compound, symmetry, method, result
Ni2Fe3Nb(PO4)6, R3, r²SCAN+U, basal-plane hole effective mass 2.7 m_e; hole eff. mass (c direction) 45 m_e
Lu3Y13O24, P1, r2SCAN, hole effective mass at 17° from [101] 4.3 m_e; hole effective mass at 19° from [10−1] 9.7 m_e; m_h* (10° from b*) 20 m_e
C14H12BBrF4O2, P-1, r²SCAN+rVV10, hole effective mass at 5° from [1−1−1] 5.4 m_e; hole mass 9° off the a-axis 9.5 m_e; hole effective mass at 6° from [01−1] 39 m_e
tin(II) sulfate, Pnma, r²SCAN+rVV10, "effective hole mass parallel to a 0.96 m_e; hole eff. mass (c direction) 1.9 m_e; b-axis hole mass m_h,b 4.0 m_e"
RbRh3S5, C2/m, r2SCAN, "hole effective mass at 10° from the c* axis 1.6 m_e; hole mass 10° off the a-axis 2.8 m_e; b-axis hole mass m_h,b 4.1 m_e"
Li7NpS6, R3, r2SCAN, basal-plane hole effective mass 4.2 m_e; hole eff. mass (c direction) 19 m_e
RbTl2BrF2, P2_1/m, r²SCAN+rVV10, "m_h at 16° to the (100) plane normal 0.81 m_e; b-axis hole mass m_h,b 1.6 m_e; hole mass 16° off the c-axis 2.0 m_e"
CrNbVO6, P4_2nm, r²SCAN+U, basal-plane hole effective mass 3.0 m_e; hole eff. mass (c direction) 4.9 m_e